Calculated properties

Compound & Space group & Theory & Result \\
\hline
Sr$_{2}$MgBi$_{2}$ & Cmc2$_{1}$ & PET-MAD-S 1.6 (machine-learned potential) & volume of the unit cell (Z = 4) 723.0 Å³ \\
Ti3Se3SCl4 & P1 & HSEsol & volume of the unit cell 260.5 Å³; number of formula units Z 1 \\
hexagonal cadmium telluride & - & r2SCAN+D4 & volume of the unit cell 139.3 Å³; number of atoms in the cell 4 \\
KGdIrH$_{6}$ & F-43m & DFT-r2SCAN & volume of the unit cell (36 atoms) 409.0 Å³ \\
M'-lutetium tantalate & - & DFT-r2SCAN & volume of the unit cell (12 atoms) 143.5 Å³; volume per atom 11.96 Å³ \\
MgZrCu$_{4}$ & F-43m & BLYP & volume of the unit cell 361.5 Å³; number of formula units Z 4; volume per atom 15.06 Å³ \\
antimony(III) oxyfluoride & R-3m & DFT-PBEsol & volume of the unit cell (hexagonal axes, 18 atoms) 273.0 Å³ \\
Ba$_{2}$OSe & P4/nmm & r2SCAN+rVV10 & volume of the unit cell 232.6 Å³; number of atoms in the cell 8 \\
CoGaAl & P42/mmc & DFT-r2SCAN & volume of the unit cell 87.11 Å³; number of atoms in the cell 6 \\
W$_{2}$Ta$_{2}$S$_{3}$TeSe$_{4}$ & P3m1 & rVV10 & volume of the unit cell 259.8 Å³; number of atoms in the cell 12 \\
Rb2TaMnF6 & Fm-3m & DFT-HSE06 & volume of the unit cell 646.4 Å³; number of atoms in the cell 40 \\
CrB2 & P-6m2 & DFT-PBE & volume of the unit cell 71.73 Å³; number of formula units Z 3 \\